Calculations on ordered Hf0.5Zr0.25Ti0.25Se2 (C2/m) with rVV10 yield a unit cell volume of 601.2 Å³, a number of atoms in the cell of 24 and a volume per atom of 25.05 Å³. With r²SCAN+rVV10, we obtain for BiSiS3 (P21/c) a unit cell volume of 458.8 Å³ and a number of formula units Z of 4. Calculations on Sr2LaSc3Sn2O12 (R3) with r2SCAN meta-GGA yield a volume of the unit cell (hexagonal axes, 60 atoms) of 789.3 Å³. With LAK, we obtain for anti-CdI2-type dititanium oxide (P-3m1) a unit cell volume of 37.61 Å³, a number of atoms in the cell of 3 and a volume per atom of 12.54 Å³. With r2SCAN meta-GGA, we obtain for Ta2Se5 (Cmmm) a unit cell volume (Z = 2) of 396.9 Å³ and a volume per atom of 28.35 Å³. With r2SCAN meta-GGA, we obtain for Yb2Si5N8 (Cc) a volume of the unit cell (Z = 4) of 720.0 Å³. With r2SCAN meta-GGA, we obtain for SmPdSb2 (P4/nmm) a unit cell volume (Z = 2) of 193.9 Å³. With RPBE, we obtain for TaWAl4 (P4/mmm) a volume of the conventional unit cell of 97.84 Å³ and a number of formula units Z of 1.